Calculated properties

| Compound | Symmetry | Method | Result |
|---|---|---|---|
| Ca$_{3}$Zn$_{8}$Sn$_{3}$ | Immm, No. 71 | DFT (r2SCAN) | occupation n_3d per Zn atom 10; centroid of the occupied Zn 3d PDOS (E$_{F}$ = 0) -7.54 eV; occupation n_5s per Sn atom 1.7; centroid of the occupied Sn 5s PDOS (E$_{F}$ = 0) -7.28 eV; occupation n_5p per Sn atom 3.5; centroid of the occupied Sn 5p PDOS (E$_{F}$ = 0) -2.86 eV |
| YIn(PO4)2 | I-4m2 | hybrid DFT (HSE06) | calculated electronic band gap 5.4 eV |
| UPdSn | P6$_{3}$/mmc, No. 194 | DFT (r2SCAN) | DOS(E$_{F}$) 0.46 per eV per atom |
| Hf2RhZn | Fm-3m | DFT (PBEsol) | calculated electronic band gap 0.0 eV |
| CaNiNpO$_{6}$ | C2/c, No. 15 | r2SCAN+U | energy above hull (E$_{hull}$) 107 meV atom⁻¹; ρ$_{calc}$ 6.05 g/cm³; energy of formation including the spin-orbit interaction -2.452 eV per atom |
| CaZnPb | P6$_{3}$/mmc, No. 194 | DFT (r2SCAN) | average Bader charge of Ca 1.41 e; average Bader charge of Zn -0.15 e; average Bader charge of Pb -1.26 e |
| AuBi$_{2}$As | R3m, No. 160 | r2SCAN+rVV10 | real part of the dielectric function at 633 nm -27; imaginary permittivity ε″ at 633 nm 30 |
| CaPdCuZn | R3m, No. 160 | DFT (r2SCAN) | intensity reflection coefficient at 450 nm 52 %; intensity reflection coefficient at 550 nm 54 %; intensity reflection coefficient at 633 nm 65 %; intensity reflection coefficient at 650 nm 67 % |